Q: What does DFT (PBEsol) give for monoclinic Ti₅Fe (#12)?
A: The average distance from the Ti site to the atoms in its nearest-neighbour shell is 2.838 angstrom.